Calculated properties

Q: What does PBEsol give for NaGa$_{2}$Al$_{2}$ (#139)?
A: The electrical resistivity of a square nanowire 8 nm wide at 300 K is 21.8 micro-ohm cm.

Q: What does PBEsol give for AcPd$_{3}$ (#221)?
A: The electrical resistivity of a square nanowire 8 nm wide at 300 K is 18.9 micro-ohm cm.

Task: estimate the PBEsol result for Mg$_{2}$IrPt (#225).
Answer: electrical resistivity of a square nanowire 8 nm wide at 300 K 12.5 micro-ohm cm

Task: estimate the PBEsol result for CaZr$_{2}$N$_{3}$ (#71).
Answer: electrical resistivity of a square nanowire 8 nm wide at 300 K 33.7 micro-ohm cm

Q: What does PBEsol give for ThPa$_{3}$Co$_{4}$Sn$_{4}$ (#121)?
A: The electrical resistivity of a square nanowire 8 nm wide at 300 K is 206.7 micro-ohm cm.

Q: What does PBEsol give for MgGa$_{2}$ (#74)?
A: The electrical resistivity of a square nanowire 8 nm wide at 300 K is 23.4 micro-ohm cm.

Q: What does PBEsol give for RhBe$_{2}$ (#139)?
A: The electrical resistivity of a square nanowire 8 nm wide at 300 K is 17.3 micro-ohm cm.

Task: estimate the PBEsol result for ThRhPd$_{2}$ (#123).
Answer: electrical resistivity of a square nanowire 8 nm wide at 300 K 15.6 micro-ohm cm